First-principles data

r²SCAN predicts that Sc2Pt9Sb (space group P4/mmm) has an unscreened plasma energy of the conduction electrons of 2.76 eV, a minimum unscreened ħω_p over polarizations of 2.54 eV, an energy of the lowest plasmon mode of 12.48 eV, a fraction of incident sunlight absorbed by an opaque specimen of 42 %, a luminous transmittance of a 10 nm thick film of 12 % and a spectral extent of optical hyperbolicity of 0.00 eV.
r²SCAN predicts that CaRh2GaP (space group I4mm) has an unscreened plasma energy of the conduction electrons of 4.22 eV, a minimum unscreened ħω_p over polarizations of 3.80 eV, an energy of the lowest plasmon mode of 14.45 eV, a fraction of incident sunlight absorbed by an opaque specimen of 48 %, a luminous transmittance of a 10 nm thick film of 31 % and a spectral extent of optical hyperbolicity of 0.00 eV.